Computed values

[HSE] monoclinic Sr2MgTeO6 (C2/m), V_O, 8j site at (0.02, 0.26, 0.28) (remark: further charges may be stable): (2+/+) level relative to the valence band maximum = 2.06 eV, (2+/+) level's depth below the conduction band minimum = 2.52 eV, (+/0) level relative to the valence band maximum = 2.17 eV, (+/0) level's depth below the conduction band minimum = 2.41 eV
[GW (G0W0 from r²SCAN)] triclinic AgC3O2N4H3 (P-1): calculated direct gap Eg^dir = 5.74 eV, quasiparticle weight at the valence band maximum = 0.77, QP renormalization factor Z_CBM = 0.80, calculated E_gap with SO coupling = 5.61 eV, calculated lowest direct energy gap with spin–orbit effects = 5.70 eV
[r²SCAN] trigonal Rb3Li2PdF9 (P-3m1): energy offset between the first and second valence bands = 0.01 eV
[r²SCAN] hexagonal Zn3Ga3Al (P63/m): average Bader volume of Zn = 15.3 Å3, average Bader volume of Ga = 17.8 Å3, average Bader volume of Al = 13.7 Å3
[r²SCAN] orthorhombic Sc5Ga2As2 (Cmce): μ_0M_s = 0.057 T, Fermi-level spin polarization = 50 %
[r²SCAN+rVV10] cubic Sn3Bi (Fm-3m): average Bader volume of Sn = 27.1 Å3, average Bader volume of Bi = 29.4 Å3
[HSE06 + spin-orbit coupling] rhombohedral strontium cyanate (SrC2O2N2) (R3c), n-type carriers: thermopower at 600 K for a doping level of 1e+18 cm⁻³ = -758 μV/K, thermopower at 600 K for a doping level of 1e+19 cm⁻³ = -560 μV/K, thermopower at 600 K for a doping level of 1e+20 cm⁻³ = -361 μV/K, thermopower at 600 K for a doping level of 1e+21 cm⁻³ = -160 μV/K
[HISS] monoclinic Pd5Se(010) slab (C2/m), 4.3 Å thick: E_vac − EF = 5.10 eV